formula & symmetry & theory & remark & result \\
\hline
Zn$_{4}$CdSe$_{5}$ & I$\bar{4}$m2 & r²SCAN + SOC & - & n$_{i}$ at 900 K 2.4e+15 per cm³ \\
MgHg2Se2S & Cmc21 & HSE06 + SOC & - & n$_{i}$ at 900 K 1.5e+16 per cm³ \\
InBiS$_{2}$ & C2/c & r²SCAN + SOC & The undoped crystal's own electrons and holes change the coefficient by 10 μV/K or more up to 10²¹ per cm³ at 300 K, up to 10²¹ at 600 K and up to 10²¹ at 900 K, and the second set's often at heavier doping and lower temperature too. Those values, of which some even have their sign reversed, hang on the overlap, and on giving electrons and holes the same relaxation time. r2SCAN can close a real gap. HSE06 gives these bands no gap & n$_{i}$ at 300 K 3.1e+21 per cm³; n$_{i}$ at 600 K 3.1e+21 per cm³; n$_{i}$ at 900 K 3.1e+21 per cm³ \\
Ag$_{2}$CaBaP$_{2}$ & P$\bar{3}$m1 & HSE06 + SOC & - & n$_{i}$ at 300 K 3e+14 per cm³; n$_{i}$ at 600 K 2.1e+17 per cm³; n$_{i}$ at 900 K 2.6e+18 per cm³ \\
ScCuCaTe$_{2}$Se & Cmcm & r²SCAN + SOC & The undoped crystal's own electrons and holes change the coefficient by 10 μV/K or more up to 10¹⁸ per cm³ at 600 K and up to 10¹⁹ at 900 K, and the second set's often at heavier doping and lower temperature too. Those values hang on the gap, and on giving electrons and holes the same relaxation time. r2SCAN usually makes a gap too narrow. HSE06 gives these bands a gap of 0.84 eV & n$_{i}$ at 300 K 2.7e+15 per cm³; n$_{i}$ at 600 K 5.6e+17 per cm³; n$_{i}$ at 900 K 4.8e+18 per cm³ \\
Sn$_{2}$Hg$_{3}$Ag$_{4}$Se$_{9}$ & P1 & HSE06 + SOC & - & n$_{i}$ at 600 K 2.3e+15 per cm³; n$_{i}$ at 900 K 1.1e+17 per cm³ \\
Al$_{4}$GaSb$_{5}$ & Imm2 & HSE06 + SOC & - & n$_{i}$ at 900 K 1.3e+16 per cm³ \\
CaAs & P$\bar{6}$2m & r²SCAN + SOC & The undoped crystal's own electrons and holes change the coefficient by 10 μV/K or more up to 10¹⁹ per cm³ at 300 K, up to 10²⁰ at 600 K and up to 10²⁰ at 900 K, and the second set's often at heavier doping and lower temperature too. Those values, of which some even have their sign reversed, hang on the gap, and on giving electrons and holes the same relaxation time. r2SCAN can close a real gap. HSE06 gives these bands a gap of 0.27 eV & n$_{i}$ at 300 K 8.7e+18 per cm³; n$_{i}$ at 600 K 2.9e+19 per cm³; n$_{i}$ at 900 K 6.3e+19 per cm³ \\
anti-K2NiF4-type Bi$_{2}$Ca$_{4}$O & - & HSE06 + SOC & - & n$_{i}$ at 600 K 3.3e+15 per cm³; n$_{i}$ at 900 K 1.2e+17 per cm³ \\
Ba$_{4}$As$_{2}$S & I$\bar{4}$2d & HSE06 + SOC & - & n$_{i}$ at 900 K 3.7e+15 per cm³ \\
InCuSrS$_{3}$ & P2$_{1}$/m & r²SCAN + SOC & The undoped crystal's own electrons and holes change the coefficient by 10 μV/K or more up to 10¹⁸ per cm³ at 900 K, and the second set's often at heavier doping and lower temperature too. Those values hang on the gap, and on giving electrons and holes the same relaxation time. r2SCAN usually makes a gap too narrow. HSE06 gives these bands a gap of 1.67 eV & n$_{i}$ at 600 K 7.9e+15 per cm³; n$_{i}$ at 900 K 4.1e+17 per cm³ \\
A15 Ta$_{3}$Sb & - & r²SCAN + SOC & The undoped crystal's own electrons and holes change the coefficient by 10 μV/K or more up to 10²¹ per cm³ at 300 K, up to 10²¹ at 600 K and up to 10²¹ at 900 K, and the second set's often at heavier doping and lower temperature too. Those values hang on the overlap, and on giving electrons and holes the same relaxation time. HSE06 gives these bands no gap & n$_{i}$ at 300 K 6.7e+20 per cm³; n$_{i}$ at 600 K 8.1e+20 per cm³; n$_{i}$ at 900 K 1e+21 per cm³ \\
Li$_{7}$Ge$_{2}$ & Cmmm & r²SCAN + SOC & The undoped crystal's own electrons and holes change the coefficient by 10 μV/K or more up to 10²¹ per cm³ at 300 K, up to 10²¹ at 600 K and up to 10²¹ at 900 K, and the second set's often at heavier doping and lower temperature too. Those values, of which some even have their sign reversed, hang on the overlap, and on giving electrons and holes the same relaxation time. r2SCAN can close a real gap. HSE06 gives these bands no gap & n$_{i}$ at 300 K 1.5e+21 per cm³; n$_{i}$ at 600 K 1.5e+21 per cm³; n$_{i}$ at 900 K 1.5e+21 per cm³ \\
Sr$_{4}$SbPO & I4mm & HSE06 + SOC & - & n$_{i}$ at 900 K 1.7e+15 per cm³ \\
Sr2MgBiP & Cmc21 & HSE06 + SOC & - & n$_{i}$ at 600 K 1.8e+15 per cm³; n$_{i}$ at 900 K 8.4e+16 per cm³ \\
RbSb$_{2}$Se$_{4}$ & P$\bar{1}$ & r²SCAN + SOC & The undoped crystal's own electrons and holes change the coefficient by 10 μV/K or more up to 10¹⁸ per cm³ at 900 K, and the second set's often at heavier doping and lower temperature too. Those values hang on the gap, and on giving electrons and holes the same relaxation time. r2SCAN usually makes a gap too narrow. HSE06 gives these bands a gap of 1.56 eV & n$_{i}$ at 600 K 1.1e+15 per cm³; n$_{i}$ at 900 K 1.2e+17 per cm³ \\
chalcopyrite CdSnP2 & I-42d & HSE06 + SOC & - & n$_{i}$ at 900 K 7.3e+15 per cm³ \\
palladium nitrate & P2$_{1}$/c & r²SCAN + SOC & - & n$_{i}$ at 900 K 2.7e+16 per cm³ \\
CaSr$_{2}$BN$_{3}$ & P4/mmm & r²SCAN + SOC & - & n$_{i}$ at 900 K 4.2e+16 per cm³ \\